Calculations on BeMg$_{2}$Se$_{2}$Te in P3m1 with SCAN0 yield a volume of the unit cell (Z = 1) of 148.1 Å³.

With PBEsol, we obtain for Ba3SrNb2O9 in P-3m1 a volume of the unit cell (Z = 1) of 232.0 Å³.

With PET-OMAD-S (machine-learned potential), we obtain for Sc$_{3}$Hf$_{2}$N$_{4}$ in C2/m a volume of the unit cell (18 atoms) of 225.5 Å³.

Calculations on USn3 in Pm-3m with r2SCAN yield a volume of the unit cell (Z = 1) of 102.0 Å³.

Calculations on K$_{2}$ZrTe$_{3}$ in P2$_{1}$/c with r2SCAN yield a volume of the unit cell (24 atoms) of 889.4 Å³.

Calculations on PbLuCuS3 in Cmcm with r2SCAN yield a volume of the unit cell (Z = 4) of 503.5 Å³.

With BLYP, we obtain for YZrNi$_{4}$Al$_{2}$ in P-6m2 a volume of the unit cell (Z = 1) of 130.4 Å³ and a volume per atom of 16.30 Å³.

Calculations on Zr$_{2}$N in P4$_{2}$/mnm with r2SCAN yield a volume of the unit cell of 96.84 Å³ and a number of formula units Z of 2.

Calculations on AuInSn in P2/m with BEEF-vdW yield a volume of the unit cell of 152.5 Å³ and a number of formula units Z of 2.

With MACE-MPA-0 (machine-learned potential), we obtain for δ-titanium dihydride in Fm-3m a volume of the unit cell of 85.09 Å³ and a number of atoms in the cell of 12.

Calculations on rock-salt KBr in Fm-3m with r2SCAN+rVV10 yield a volume of the unit cell (Z = 4) of 279.8 Å³.

Calculations on K$_{3}$Bi$_{2}$(AsO$_{4}$)$_{3}$ in C2/c with r2SCAN yield a volume of the unit cell of 1234 Å³ and a number of formula units Z of 4.

With Stillinger-Weber (force field), we obtain for HgZnTe$_{2}$ in P3m1 a volume of the unit cell of 123.5 Å³ and a number of formula units Z of 1.

Calculations on LaTeCl in P4/nmm with r2SCAN yield a volume of the unit cell (6 atoms) of 172.6 Å³ and a volume per atom of 28.77 Å³.

With PBEsol, we obtain for Ga$_{2}$AlAs$_{3}$ in Imm2 a volume of the unit cell of 276.1 Å³ and a number of formula units Z of 2.

Calculations on Cs$_{3}$Cl$_{2}$Br in P-3m1 with r2SCAN yield a volume of the unit cell (6 atoms) of 269.0 Å³.

With PBEsol, we obtain for Ti$_{4}$VCo in P4/mmm a volume of the unit cell of 86.84 Å³ and a number of atoms in the cell of 6.

With HISS, we obtain for CuCd2 in Fm-3m a volume of the unit cell of 247.5 Å³ and a number of atoms in the cell of 12.

Calculations on Zr$_{3}$Co$_{2}$In$_{3}$ in P-62m with HSE06 yield a volume of the unit cell (8 atoms) of 149.1 Å³.

Calculations on Ag$_{2}$S$_{3}$ in R-3m with HSE06+D3(BJ) yield a volume of the unit cell (hexagonal axes) of 252.1 Å³ and a number of formula units Z of 3.

With rev-vdW-DF2, we obtain for CB$_{4}$Cl$_{6}$O in R3m a volume of the unit cell (hexagonal axes) of 756.2 Å³ and a number of atoms in the cell of 36.

Calculations on ZrTiO$_{4}$ (zirconium titanate) in Pmc2$_{1}$ with PBEsol yield a volume of the unit cell (12 atoms) of 221.6 Å³.

Calculations on CaSrNF in R3m with HSE06 yield a volume of the unit cell (hexagonal axes, Z = 3) of 215.0 Å³.

With r2SCAN, we obtain for ThFe$_{2}$C$_{2}$ in I4/mmm a volume of the unit cell (Z = 2) of 118.9 Å³ and a volume per atom of 11.89 Å³.

Calculations on Sm$_{3}$InN in Pm-3m with r2SCAN yield a volume of the unit cell (5 atoms) of 120.2 Å³.

Calculations on Y$_{2}$Be$_{3}$Si$_{5}$ in P-3m1 with r2SCAN yield a volume of the unit cell of 345.6 Å³ and a number of atoms in the cell of 20.

Calculations on Ta$_{3}$Cr$_{2}$ in I4/mmm with SevenNet-l3i5 (machine-learned potential) yield a volume of the unit cell (10 atoms) of 155.8 Å³.

Calculations on Ca$_{3}$Mg$_{2}$Cu$_{2}$As$_{4}$ in P-3m1 with r2SCAN yield a volume of the unit cell of 234.1 Å³ and a number of atoms in the cell of 11.

With r2SCAN, we obtain for CoReO4Cl in R3m a volume of the unit cell (hexagonal axes) of 406.1 Å³ and a number of atoms in the cell of 21.

With PET-OMat-S (machine-learned potential), we obtain for InAlAsBi in Pmm2 a volume of the unit cell (Z = 1) of 125.1 Å³.

Calculations on Mo$_{4}$AlSe$_{8}$ in F-43m with PBEsol yield a volume of the unit cell of 1048 Å³ and a number of atoms in the cell of 52.

Calculations on BeZnSTe in R3m with r2SCAN yield a volume of the unit cell (hexagonal axes) of 256.3 Å³ and a number of formula units Z of 3.